DFT results

## VMnFeMg (space group #216)
PBEsol+DMFT results
electronic heat capacity coefficient γ: 48.64 mJ/(mol K²)

## HfNiGe (space group #186)
PBEsol+DMFT results
electronic heat capacity coefficient γ: 2.010 mJ/(mol K²)

## TiVCo2As2 (space group P-4m2)
PBEsol+DMFT results
electronic heat capacity coefficient γ: 38.934 mJ/(mol K²)

## TiIr (space group #123), under uniaxial strain of -0.8% in the [110] direction
PBEsol+DMFT results
electronic heat capacity coefficient γ: 5.630 mJ/(mol K²)